1. WMn4Sb4 [I4/m]: r²SCAN volume of the unit cell 378.2 Å³, number of atoms in the cell 18
2. YCuSi [#129]: BEEF-vdW volume of the unit cell 111.1 Å³, number of formula units Z 2, volume per atom 18.52 Å³
3. vanadium diboride [#166]: SevenNet-0 (machine-learned potential) cell volume (hexagonal axes, 18 atoms) 153.8 Å³
4. Ba2SmInSe5 [#36]: RPBE unit cell volume 1183 Å³, number of formula units Z 4
5. TiNiGeSi [#6]: PBE conventional cell volume (8 atoms) 116.6 Å³, volume per atom 14.58 Å³
6. Zr3AuZn8 [R3m]: r²SCAN cell volume V (hexagonal axes) 578.5 Å³, number of formula units Z 3
7. Al12As9SbP2 [Pm]: PBE volume of the conventional unit cell (Z = 1) 564.5 Å³, volume per atom 23.52 Å³
8. SrCa2NSb [#123]: mBEEF unit cell volume (5 atoms) 125.3 Å³
9. AuPd4In [#65]: HSEsol cell volume 186.9 Å³, number of formula units Z 2
10. Ag4Ir3BS8O32 [#12]: HSE06 volume of the unit cell 1214 Å³, number of atoms in the cell 96
11. PbPtF6 [#166]: r²SCAN unit-cell volume (hexagonal axes, Z = 3) 326.5 Å³
12. Sr2TiTaO6 [P4/mmm]: PBEsol unit cell volume 124.9 Å³, number of formula units Z 1
13. La2Ni2SnSiAs2 [#99]: AM05 unit cell volume (8 atoms) 166.4 Å³, volume per atom 20.80 Å³
14. Rh7In [#225]: LDA cell volume (32 atoms) 442.7 Å³
15. AgAsO2 [#5]: PBEsol volume of the conventional unit cell 259.4 Å³, number of atoms in the cell 16, volume per atom 16.21 Å³
16. Y2VTe5 [#5]: r2SCAN+rVV10 cell volume (Z = 20) 5013 Å³, volume per atom 31.33 Å³
17. LaYGa2O6 [#155]: PBE volume of the unit cell (hexagonal axes) 354.0 Å³, number of atoms in the cell 30, volume per atom 11.80 Å³
18. Be8BC3 [#221]: r²SCAN unit cell volume 84.24 Å³, number of atoms in the cell 12
19. Cu15CdGa4 [#123]: r²SCAN conventional cell volume (Z = 1) 248.4 Å³
20. tetragonal strontium molybdate: BLYP unit cell volume (24 atoms) 376.8 Å³
21. K3Li [#225]: SCAN unit cell volume 911.2 Å³, number of formula units Z 4
22. Mn11Pd21 [#123]: r²SCAN unit cell volume (32 atoms) 474.9 Å³
23. YCo2Ge2 [#129]: r²SCAN unit cell volume (Z = 2) 154.6 Å³
24. TiNbRu2 [#225]: PBE conventional cell volume (Z = 4) 244.7 Å³
25. Sr2CdAg4Ga3 [#115]: r²SCAN unit cell volume 225.9 Å³, number of formula units Z 1
26. Pb5Ge11 [P3m1]: r²SCAN unit-cell volume (Z = 1) 452.3 Å³
27. LaTa2Ru3 [#123]: r2SCAN+SOC unit cell volume 107.5 Å³, number of formula units Z 1
28. InBP2 [P-4m2]: PBEsol cell volume (Z = 2) 140.2 Å³
29. In13Ga14Sn2P27 [#6]: r2SCANh unit-cell volume 1292 Å³, number of atoms in the cell 56, volume per atom 23.08 Å³
30. CsBH4 [F-43m]: PET-OMAD-S (machine-learned potential) conventional cell volume (24 atoms) 374.1 Å³
31. AuAlSe2 [#84]: HSEsol cell volume V (Z = 2) 227.9 Å³
32. HgZn4STe4 [#160]: PET-MAD-S 1.6 (machine-learned potential) volume of the conventional unit cell (hexagonal axes) 838.2 Å³, number of atoms in the cell 30